First-principles data

formula	space group	case	method	remark	result	observed
AlBN2	Pc	-	HSE06	-	E_form -1.17 eV atom⁻¹	-
Br4I3Cl	Imm2, #44	-	r2SCAN+D3(BJ)	doubtful: it relaxed to a cell whose proportions differ from the given one's by over 8%	hole conductivity effective mass (directional harmonic mean) 1.334 m_e; modulus of rigidity (Hill average) 4.92 GPa; VRH Young's modulus 12.72 GPa; Γ-point frequency of the computational cell's topmost phonon branch 205.6 1/cm; E_mix (ref. BrCl and BrI, both Cmcm) -9.883 meV per atom; Hill-averaged Poisson ratio 0.292	-
VMnSbO6	Pbcn, #60	-	r2SCAN+U	-	one-dimensional rms displacement of Mn atoms at 0 K 0.043 Å; one-dimensional rms displacement of V atoms at 0 K 0.036 Å; one-dimensional rms displacement of Sb atoms at 0 K 0.028 Å; one-dimensional rms displacement of O atoms at 0 K 0.054 Å	-
AlCuCoSc	F-43m, #216	-	r2SCAN	-	largest sphere-integrated spin magnetic moment 1.56 μB	-
Zn2SiO4 phase II	-	-	HSE06	doubtful: it includes the strain energy of another functional's geometry	E_form -2.18 eV atom⁻¹	Zn2SiO4 (willemite, R-3): formation enthalpy = -1644 kJ/mol (298 K)
Ba2Nd2Cu2Ti2O11	P4/mmm	-	HSE06	4f levels left out	calculated E_g^dir 3.35 eV	-
Rb2PtS2(011) [Immm]/MgCl2(0001) [P-3m1]	-	-	r2SCAN+rVV10 with HSE06 band edges	-	valence band discontinuity ΔE_v (positive if higher in Rb2PtS2) 5.59 eV; conduction band discontinuity ΔE_c (positive if higher in Rb2PtS2) 0.997 eV	-
GaZnLi	P6_3/mmc, #194	-	r2SCAN, from the optical spectrum	-	Drude plasma frequency 7.07 eV	-
SnCaSeS	Pmm2, #25	electron carriers	r2SCAN + SOC	The undoped crystal's own electrons and holes change the coefficient by 10 μV/K or more up to 10¹⁸ per cm³ at 300 K, up to 10¹⁹ at 600 K and up to 10¹⁹ at 900 K, and the second set's often at heavier doping and lower temperature too. Those values, of which some even have their sign reversed, hang on the gap, and on giving electrons and holes the same relaxation time. r2SCAN usually makes a gap too narrow. HSE06 gives these bands a gap of 0.13 eV	highest power factor normalised by the relaxation time at 300 K 4.8 ×10¹⁰ W/(m K² s); highest power factor normalised by the relaxation time at 600 K 21 ×10¹⁰ W/(m K² s); highest power factor normalised by the relaxation time at 900 K 48 ×10¹⁰ W/(m K² s)	-
RhPb4Sb3O13	R3m, #160	-	r2SCAN	-	E_form -1.44 eV atom⁻¹	-
Au2Sb	P6_3/mmc, #194	-	mBEEF	doubtful: it includes the strain energy of another functional's geometry	E_form -0.11 eV atom⁻¹	-
Bi2CaTe4	R-3m, #166	-	HSE06	-	calculated E_g 1.09 eV	-
TiS2	C2/m	-	r2SCAN+D3(BJ)	-	minimum distance from Ti to any other atom 2.172 Å	-
Ag4MgLa3	P4/mmm, #123	-	r2SCAN	-	occupation n_5d per La atom 2.5; occupied La 5d band center relative to the Fermi level -1.80 eV; occupation n_4f per La atom 0.1; occupied La 4f band center relative to the Fermi level -1.75 eV; occupation n_4d per Ag atom 9.7; occupied Ag 4d band center relative to the Fermi level -5.10 eV	-
AuPt9Mg2	P4/mmm, #123	-	PBEsol	without LO-TO splitting	highest optical phonon frequency at Γ 294 1/cm	-
Cu2ZrTe3	C2/m	-	r2SCAN+rVV10	-	N_3d(E_F) of Cu in states/(eV·Cu atom) 0.005; N_4d(E_F) of Zr in states/(eV·Zr atom) 0.089; N_5s(E_F) of Te in states/(eV·Te atom) 0.001; N_5p(E_F) of Te in states/(eV·Te atom) 0.011	-
Y3Sr	P-6m2, #187	-	r2SCAN	-	abs. cross section per particle volume (small sphere in water, 400–700 nm) 22 μm²/μm³; abs. cross section per particle volume (small sphere in water, 700–1350 nm) 5.7 μm²/μm³	-
WSe2	P-6m2, #187	T = 300 K	r2SCAN+rVV10	-	frequency ω at which the normalized cumulative κ_L reaches 50% 69 1/cm; frequency ω at which the normalized cumulative κ_L reaches 90% 107 1/cm	-
Fe solute in Cu at 650 K	-	-	r2SCAN	-	intergranular segregation free energy -0.149 eV; segregation energy at the most favourable site -0.138 eV; volume increase per atom of solute in solid solution 1.30 Å³	-
clinoenstatite (MgSiO3)	P2_1/c, #14	substitutional nickel on the magnesium site (NiMg), reduced coordinates (0.25, 0.65, 0.47), position 4e	r2SCAN with HSE06 band edges	further charges may be stable	(+2/+1) defect level above the top of the valence band 0.29 eV; (+2/+1) defect level below the bottom of the conduction band 6.44 eV; (+1/0) defect level above the top of the valence band 1.23 eV; (+1/0) defect level below the bottom of the conduction band 5.49 eV; (0/-2) defect level above the top of the valence band 6.33 eV; (0/-2) defect level below the bottom of the conduction band 0.39 eV	-
V2Co2MgO8	C2/m, #12	-	r2SCAN+U	-	calculated E_g^dir 2.81 eV	-
Hf5Te4	I4/m, #87	-	r2SCAN	-	E_form -0.72 eV atom⁻¹	-
Cu2MnZrS4	Fmm2	-	PBEsol	-	largest on-site spin moment 3.900 μB; hole conductivity effective mass (directional harmonic mean) 1.010 m_e	-
Cu4Si	I4/m, #87	-1% uniaxial deformation along [110]	r2SCAN	-	average volume per atom 11.5 Å³ per atom	-